{"formula": "3C-SiC", "case": "(100) facet", "xc": "r²SCAN+rVV10", "remark": "may be polar", "E_surf [J/m2]": 3.79, "expt.": "SiC (phase not stated): mean surface energy = 2.8 J/m² (ceramic)"}
{"formula": "Fe5B3", "sg": "I4/mcm", "case": "(001) facet, half a layer of B termination above 2 Fe", "xc": "DFT (r2SCAN)", "E_surf [J/m2]": 2.56}